Simulation summary

InAs/GaAs0.4375Sb0.5625 on InP(110) by HSE06 + spin-orbit coupling → CBO (second layer relative to the first layer) 0.579 eV, VBO (first layer relative to the second layer) -0.259 eV, calculated E_g(first layer) 0.375 eV, calculated E_g(second layer) 0.695 eV
Ag₂Cs₂NpSe₄ (C2/m) by r2SCAN+rVV10 → hole mass along the b-axis 0.46 m_0, effective mass of holes in the a direction 2.9 m_0
Na4NiMn3S8 (R-3m) by DFT-r2SCAN → nickel electric field gradient (V_zz) 0.46 ×10²¹ V/m², EFG asymmetry parameter η at the Ni site 0.00, abs(C_Q) for Ni 1.80 MHz, highest ν_NQR(Ni) 0.902 MHz, manganese electric field gradient (V_zz) -0.98 ×10²¹ V/m², EFG asymmetry parameter η at the Mn site 0.99
BaO₉Te₄ (C2/c) by DFT-PBE → static dielectric constant κ 19; vs experiment: BaO9Te4 (phase not stated): static permittivity = 17.5 (ceramic, microwave frequency (GHz))
In₃LaPt (I4mm) by DFT-r2SCAN → ρ_0 × λ (∥ c) 18.27 10⁻¹⁶ Ω m²
Cl₇Cs₂Mn₂Rb (I4/mmm) by r2SCAN+U+rVV10 shifted to the HSE06 gap → direct absorption edge (α = 1 μm⁻¹) 5.62 eV, calculated E_onset − E_g 0.16 eV, direct absorption edge (α = 10 μm⁻¹) 5.75 eV, linear absorption coefficient (direct transitions, 589 nm) 0.00 per μm, ideal solar cell efficiency η (thickness L = 0.5 μm, direct absorption) 0.0 %
FeIr (I4₁/amd) by DFT-r2SCAN → interband contribution to ε_2 at 0.5 eV 90, interband contribution to ε_2 at 0.75 eV 60, interband contribution to ε_2 at 1 eV 51, interband contribution to ε_2 at 1.25 eV 51, interband contribution to ε_2 at 1.5 eV 56, interband contribution to ε_2 at 2 eV 43
Bi₄PbTe₇ (P-3m1), n-type carriers by r2SCAN + spin-orbit coupling (remark: The undoped crystal's own electrons and holes change the coefficient by 10 μV/K or more up to 10¹⁹ per cm³ at 300 K, up to 10¹⁹ at 600 K and up to 10²⁰ at 900 K, and the second set's often at heavier doping and lower temperature too. Those values, of which some even have their sign reversed, hang on the gap, and on giving electrons and holes the same relaxation time. r2SCAN usually makes a gap too narrow. HSE06 gives these bands a gap of 0.07 eV) → Seebeck coefficient at 300 K and a carrier concentration of 1e+18 cm⁻³ -40 μV/K, Seebeck coefficient at 300 K and a carrier concentration of 1e+19 cm⁻³ -163 μV/K, Seebeck coefficient at 300 K and a carrier concentration of 1e+20 cm⁻³ -48 μV/K
Ta2Zn3Al (P63/mmc) by DFT-r2SCAN → reflectivity for light of wavelength 450 nm 50 %, reflectivity for light of wavelength 550 nm 50 %, reflectivity for light of wavelength 633 nm 50 %, reflectivity for light of wavelength 650 nm 50 %
CN (F-43m) by DFT-HSE06 → calculated bandgap 0.0 eV
BaIn2Te4 (Cccm) by r2SCAN + spin-orbit coupling (remark: The undoped crystal's own electrons and holes change the coefficient by 10 μV/K or more up to 10¹⁸ per cm³ at 900 K, and the second set's often at heavier doping and lower temperature too. Those values hang on the gap, and on giving electrons and holes the same relaxation time. r2SCAN usually makes a gap too narrow. HSE06 gives these bands a gap of 1.40 eV) → thermoelectric power of the undoped crystal at 600 K with density-of-states scattering -889 μV/K, thermoelectric power of the undoped crystal at 900 K with density-of-states scattering -593 μV/K
Pt₂Si on Si(100), with interfacial W by r2SCAN with HSE06 band edges (remark: this method failed its lab check) → Schottky barrier to the conduction band 0.57 eV, Schottky barrier to the valence band 0.55 eV